Computed values

## SrMg2S3 (P-3m1, No. 164)
r²SCAN with HSE06 band edges results
p type limit above valence band: 0.20 eV
n type limit below conduction band: 0.42 eV

## Ag2SnTe2Se (Cmc21, No. 36)
r²SCAN+rVV10 with HSE06 band edges results
p type limit above valence band: -0.17 eV

## NaPrTe2 (Fd-3m, No. 227)
r²SCAN+rVV10 with HSE06 band edges results
p type limit above valence band: 0.21 eV
n type limit below conduction band: -0.55 eV